According to r2SCAN+SOC, n-type conduction in Ba₂MgAs₂ (Cmc2₁) has a largest ratio of power factor to scattering time at 300 K of 4.3 ×10¹⁰ W/(m K² s), a largest ratio of power factor to scattering time at 600 K of 15 ×10¹⁰ W/(m K² s) and a largest ratio of power factor to scattering time at 900 K of 28 ×10¹⁰ W/(m K² s).
At the r2SCAN+SOC level, n-type conduction in CsCl-type SrS shows a maximum power factor divided by relaxation time at 300 K with a Seebeck coefficient magnitude of at least 100 μV/K of 7.4 ×10¹⁰ W/(m K² s) and a maximum power factor divided by relaxation time at 600 K with a Seebeck coefficient magnitude of at least 100 μV/K of 34 ×10¹⁰ W/(m K² s).
According to r2SCAN+SOC, n-type conduction in AgHg₂AlTe₄ (I4̄2m) (remark: The undoped crystal's own electrons and holes change the coefficient by 10 μV/K or more up to 10¹⁸ per cm³ at 600 K and up to 10¹⁸ at 900 K, and the second set's often at heavier doping and lower temperature too. Those values hang on the gap, and on giving electrons and holes the same relaxation time. r2SCAN usually makes a gap too narrow. HSE06 gives these bands a gap of 0.74 eV) has a largest ratio of power factor to scattering time at 300 K of 2.4 ×10¹⁰ W/(m K² s), a largest ratio of power factor to scattering time at 600 K of 8.3 ×10¹⁰ W/(m K² s) and a largest ratio of power factor to scattering time at 900 K of 16 ×10¹⁰ W/(m K² s).
At the HSE06+SOC level, electrons in AgIn3P2Se2 (P-4m2) shows a largest ratio of power factor to scattering time at 300 K of 1.2 ×10¹⁰ W/(m K² s), a largest ratio of power factor to scattering time at 600 K of 3.2 ×10¹⁰ W/(m K² s) and a largest ratio of power factor to scattering time at 900 K of 5.8 ×10¹⁰ W/(m K² s).
At the HSE06+SOC level, n-type conduction in SrAl₂O(BO₃)₂ (R3̄c) shows a largest ratio of power factor to scattering time at 300 K of 3.1 ×10¹⁰ W/(m K² s), a largest ratio of power factor to scattering time at 600 K of 7.9 ×10¹⁰ W/(m K² s) and a largest ratio of power factor to scattering time at 900 K of 14 ×10¹⁰ W/(m K² s).
According to r2SCAN+SOC, n-type conduction in Ba₇In₂Se₆F₈ (C2/m) has a largest ratio of power factor to scattering time at 300 K of 5.2 ×10¹⁰ W/(m K² s), a largest ratio of power factor to scattering time at 600 K of 11 ×10¹⁰ W/(m K² s) and a largest ratio of power factor to scattering time at 900 K of 16 ×10¹⁰ W/(m K² s).
At the r2SCAN+SOC level, valence-band holes in BiInSe₂ (C2/m) (remark: The undoped crystal's own electrons and holes change the coefficient by 10 μV/K or more up to 10²⁰ per cm³ at 300 K, up to 10²⁰ at 600 K and up to 10²⁰ at 900 K, and the second set's often at heavier doping and lower temperature too. Those values hang on the overlap, and on giving electrons and holes the same relaxation time. r2SCAN can close a real gap. HSE06 gives these bands no gap) shows a largest ratio of power factor to scattering time at 300 K of 1.9 ×10¹⁰ W/(m K² s), a largest ratio of power factor to scattering time at 600 K of 4.9 ×10¹⁰ W/(m K² s) and a largest ratio of power factor to scattering time at 900 K of 6.5 ×10¹⁰ W/(m K² s).
According to HSE06+SOC, n-type conduction in SrCuInS₃ (P2₁/m) has a maximum power factor divided by relaxation time at 300 K with a Seebeck coefficient magnitude of at least 100 μV/K of 2.1 ×10¹⁰ W/(m K² s) and a maximum power factor divided by relaxation time at 600 K with a Seebeck coefficient magnitude of at least 100 μV/K of 9.7 ×10¹⁰ W/(m K² s).
According to HSE06+SOC, valence-band holes in orthorhombic LaScO₃ (Pnma) has a largest ratio of power factor to scattering time at 300 K of 15 ×10¹⁰ W/(m K² s) and a largest ratio of power factor to scattering time at 900 K of 27 ×10¹⁰ W/(m K² s).
At the HSE06+SOC level, valence-band holes in La₄Te₃S₄ (C2/m) shows a largest ratio of power factor to scattering time at 300 K of 13 ×10¹⁰ W/(m K² s), a largest ratio of power factor to scattering time at 600 K of 15 ×10¹⁰ W/(m K² s) and a largest ratio of power factor to scattering time at 900 K of 15 ×10¹⁰ W/(m K² s).
According to r2SCAN+SOC, n-type conduction in AgCuCdSiSe₄ (I4̄) (remark: The undoped crystal's own electrons and holes change the coefficient by 10 μV/K or more up to 10¹⁸ per cm³ at 900 K, and the second set's often at heavier doping and lower temperature too. Those values hang on the gap, and on giving electrons and holes the same relaxation time. r2SCAN usually makes a gap too narrow. HSE06 gives these bands a gap of 1.32 eV) has a maximum power factor divided by relaxation time at 900 K with a Seebeck coefficient magnitude of at least 100 μV/K of 6.5 ×10¹⁰ W/(m K² s).
According to HSE06+SOC, valence-band holes in BeSiAsP (Cc) has a largest ratio of power factor to scattering time at 300 K of 12 ×10¹⁰ W/(m K² s), a largest ratio of power factor to scattering time at 600 K of 40 ×10¹⁰ W/(m K² s) and a largest ratio of power factor to scattering time at 900 K of 75 ×10¹⁰ W/(m K² s).
According to HSE06+SOC, valence-band holes in double perovskite Cs₂NaBiF₆ (remark: The holes are so heavy that they may hop rather than move in bands, which the calculation assumes) has a largest ratio of power factor to scattering time at 300 K of 18 ×10¹⁰ W/(m K² s), a largest ratio of power factor to scattering time at 600 K of 20 ×10¹⁰ W/(m K² s) and a largest ratio of power factor to scattering time at 900 K of 19 ×10¹⁰ W/(m K² s).
At the r2SCAN+SOC level, electrons in rhombohedral CsGeBr3 (R3m) shows a largest ratio of power factor to scattering time at 300 K of 12 ×10¹⁰ W/(m K² s), a largest ratio of power factor to scattering time at 600 K of 45 ×10¹⁰ W/(m K² s) and a largest ratio of power factor to scattering time at 900 K of 90 ×10¹⁰ W/(m K² s).
At the r2SCAN+SOC level, valence-band holes in Ca₆PtO₈ (Fm3̄m) shows a largest ratio of power factor to scattering time at 300 K of 12 ×10¹⁰ W/(m K² s), a largest ratio of power factor to scattering time at 600 K of 13 ×10¹⁰ W/(m K² s) and a largest ratio of power factor to scattering time at 900 K of 11 ×10¹⁰ W/(m K² s).
At the HSE06+SOC level, valence-band holes in Ag₂GeSiTe₄ (Fmm2) shows a maximum power factor divided by relaxation time at 300 K with a Seebeck coefficient magnitude of at least 100 μV/K of 4.4 ×10¹⁰ W/(m K² s) and a maximum power factor divided by relaxation time at 600 K with a Seebeck coefficient magnitude of at least 100 μV/K of 32 ×10¹⁰ W/(m K² s).